Crystal & Symmetry & Case & Theory & Remark & Result \\
\hline
Ba$_{2}$PtZrO$_{6}$ & Fm$\bar{3}$m & F-on-O substitution (F$_{O}$) & r2SCAN with HSE06 band edges & - & emission linewidth at room temperature for hole capture by the 0 charge state 0.71 eV \\
Sc$_{5}$SiTe$_{4}$ & I4/m & - & r²SCAN & - & volume dependence of the magnetic moment, ∂ln m/∂ln V 0.88; bulk modulus 63.6 GPa \\
VCoPt$_{2}$ & P4/mmm & - & r²SCAN & - & average partial charge on vanadium by Bader partitioning 1.30 e; average partial charge on cobalt by Bader partitioning 0.32 e; average partial charge on platinum by Bader partitioning -0.81 e \\
K3TeO3F3 & R3 & - & r²SCAN & - & bulk modulus B$_{0}$ 37 GPa \\
Sn3O4 & P42/mbc & O vacancy, site 8g at 0.33 0.83 0.25 & HSE & further charges may be stable & (+2/+1) level relative to the valence band maximum 0.61 eV; (+2/+1) level's depth below the conduction band minimum 1.74 eV; (+1/0) level relative to the valence band maximum 0.67 eV; (+1/0) level's depth below the conduction band minimum 1.68 eV; (0/-1) level relative to the valence band maximum 2.03 eV; (0/-1) level's depth below the conduction band minimum 0.32 eV \\
ordered Ga$_{0.25}$Al$_{0.75}$N & C2/m & -1% biaxial strain in the (001) plane & PET-OMat-S (machine-learned potential) & - & elastic strain energy 2.872 meV per atom; direction-averaged in-plane stress σ$_{ip}$ (positive for tension) -5.325 GPa \\
CsAuF4 & Immm & electrons & HSE06 + spin-orbit coupling & - & thermoelectric power at 600 K and a carrier density of 1e+18 cm⁻³ -768 μV/K; thermoelectric power at 600 K and a carrier density of 1e+19 cm⁻³ -569 μV/K; thermoelectric power at 600 K and a carrier density of 1e+20 cm⁻³ -370 μV/K; thermoelectric power at 600 K and a carrier density of 1e+21 cm⁻³ -167 μV/K \\
TaPNCl$_{7}$ & P2$_{1}$/c & neutral Ta vacancy (V$_{Ta}$), Ta-rich & r2SCAN+rVV10 & - & unrelaxed formation energy E$_{f}$ 15.12 eV; change in total magnetic moment 1 μ_B \\
AlB2-type NbB$_{2}$ & - & -0.8% biaxial strain in the (10-10) plane & rev-vdW-DF2 & - & average volume per atom 9.2 Å³ per atom \\
Sr$_{4}$Bi$_{2}$S & I4/mmm & - & r2SCAN+rVV10 & - & E_above_hull 77 meV per atom; energy of cohesion 3.71 eV/atom; crystal density 5.07 g/cm³; heat of formation with spin-orbit effects included -1.412 eV/atom \\
RaHfO$_{3}$ & Pm$\bar{3}$m & - & HSE & - & calculated band gap E$_{g}$ 5.21 eV \\
La2ScVS6 & P21/c, #14 & - & r²SCAN & - & bulk modulus B$_{0}$ 82 GPa \\